formula & symmetry & functional & remark & bulk-to-shear modulus ratio & compressional wave velocity [km/s] & transverse sound velocity [km/s] & mean acoustic wave velocity [km/s] & θ$_{Debye}$ [K] & κ$_{min}$ [W/m-K] \\
\hline
Pd$_5$Ga$_3$ & No. 65 & r2SCAN & metallic, and in good metals electrons carry most of the heat & 3.18 & 4.71 & 2.22 & 2.50 & 304 & 0.85 \\
MgIr$_2$Zn$_6$ & No. 166 & r2SCAN & metallic, and in good metals electrons carry most of the heat & 2.28 & 4.70 & 2.48 & 2.77 & 342 & 0.93 \\
Sr$_2$Rh$_3$PdSn$_4$ & No. 115 & r2SCAN & metallic, and in good metals electrons carry most of the heat & 5.56 & 3.87 & 1.47 & 1.67 & 176 & 0.48 \\
YZn$_{10}$Ga$_2$ & No. 69 & r2SCAN & metallic, and in good metals electrons carry most of the heat & 2.10 & 4.43 & 2.39 & 2.67 & 318 & 0.82 \\
K$_2$PtS$_2$ & No. 71 & r2SCAN & - & 1.87 & 3.86 & 2.16 & 2.40 & 247 & 0.54 \\
NiSn$_4$ & No. 123 & r2SCAN & metallic, and in good metals electrons carry most of the heat & 2.34 & 3.80 & 1.98 & 2.22 & 230 & 0.52 \\
Sr$_3$Pd$_2$As$_4$ & No. 12 & r2SCAN & metallic, and in good metals electrons carry most of the heat & 1.95 & 4.29 & 2.37 & 2.64 & 273 & 0.61 \\
stannite-type Ag$_2$ZnSnS$_4$ & - & r2SCAN & - & 3.43 & 4.24 & 1.94 & 2.19 & 229 & 0.56 \\
WIr5 & Cmmm & r2SCAN & metallic, and in good metals electrons carry most of the heat & 1.65 & 5.50 & 3.19 & 3.54 & 433 & 1.1 \\
FeGa$_5$ & No. 140 & r2SCAN & metallic, and in good metals electrons carry most of the heat & 1.95 & 4.45 & 2.46 & 2.74 & 323 & 0.82 \\
double perovskite Sr$_2$CrSbO$_6$ & No. 12 & r2SCAN+U & - & 2.43 & 6.62 & 3.41 & 3.82 & 493 & 1.4 \\
Ti3SeCl7 & P3 & r2SCAN+U+rVV10 & - & 1.68 & 3.45 & 1.99 & 2.21 & 229 & 0.50 \\
Y4Rh2Au & R-3m & r2SCAN & metallic, and in good metals electrons carry most of the heat & 2.93 & 4.06 & 1.97 & 2.21 & 230 & 0.54 \\
NaGaGe$_2$O$_6$ pyroxene & - & r2SCAN & - & 1.87 & 5.91 & 3.30 & 3.68 & 486 & 1.4 \\
BaLa$_2$NbN$_4$ & No. 63 & r2SCAN & metallic, and in good metals electrons carry most of the heat & 2.52 & 5.03 & 2.56 & 2.87 & 322 & 0.80 \\
Ca$_3$HfPt$_4$ & No. 123 & r2SCAN & metallic, and in good metals electrons carry most of the heat & 2.77 & 3.51 & 1.74 & 1.95 & 212 & 0.52 \\
NiC$_2$N$_4$H$_2$ & No. 58 & r2SCAN & - & 2.00 & 4.81 & 2.63 & 2.94 & 405 & 1.2 \\
SrCa$_2$LaPd & No. 123 & r2SCAN & metallic, and in good metals electrons carry most of the heat & 1.81 & 3.76 & 2.12 & 2.36 & 207 & 0.39 \\
PtSn$_2$Bi$_2$Se$_2$ & No. 12 & r2SCAN+rVV10 & metallic, and in good metals electrons carry most of the heat & 2.41 & 2.48 & 1.28 & 1.44 & 143 & 0.31 \\
Sc$_6$MnP$_2$ & No. 189 & r2SCAN & metallic, and in good metals electrons carry most of the heat & 1.51 & 6.38 & 3.78 & 4.19 & 463 & 1.1 \\
TiMo$_{11}$ & No. 65 & r2SCAN & metallic, and in good metals electrons carry most of the heat & 2.22 & 6.50 & 3.45 & 3.86 & 460 & 1.2 \\
MgZr12Al3 & P4/mmm & r2SCAN & metallic, and in good metals electrons carry most of the heat & 1.78 & 5.38 & 3.05 & 3.39 & 364 & 0.83 \\
BiMg2CrO6 & Cmcm & r2SCAN+U & - & 2.52 & 5.11 & 2.60 & 2.92 & 367 & 1.0 \\
Y2Pd4Ga3Sn & P-4m2 & r2SCAN & metallic, and in good metals electrons carry most of the heat & 3.87 & 4.34 & 1.90 & 2.15 & 240 & 0.64 \\
Sc2IrCuGa4 & Amm2 & r2SCAN & metallic, and in good metals electrons carry most of the heat & 1.96 & 5.09 & 2.80 & 3.13 & 367 & 0.93 \\
Pb$_3$ZrTi$_2$O$_9$ & No. 25 & r2SCAN & - & 2.09 & 4.39 & 2.37 & 2.65 & 330 & 0.89 \\
ordered In$_{0.5}$Ga$_{1.5}$O$_3$ & No. 2 & r2SCAN & - & 2.35 & 6.49 & 3.38 & 3.78 & 501 & 1.5 \\
Y$_2$Au$_2$GeSi & No. 156 & r2SCAN & metallic, and in good metals electrons carry most of the heat & 2.13 & 4.21 & 2.26 & 2.53 & 274 & 0.64 \\
Mg2RhPd & P4/mmm & r2SCAN & metallic, and in good metals electrons carry most of the heat & 1.94 & 5.27 & 2.91 & 3.24 & 390 & 1.0 \\
Zr$_6$IrGe$_2$ & No. 189 & r2SCAN & metallic, and in good metals electrons carry most of the heat & 2.29 & 5.02 & 2.64 & 2.95 & 322 & 0.77 \\
Pd$_5$CuAl$_6$ & No. 65 & r2SCAN & metallic, and in good metals electrons carry most of the heat & 2.76 & 5.72 & 2.83 & 3.18 & 392 & 1.1 \\
Mg7Zn2 & P-3m1 & r2SCAN & metallic, and in good metals electrons carry most of the heat & 3.36 & 4.75 & 2.19 & 2.47 & 270 & 0.69 \\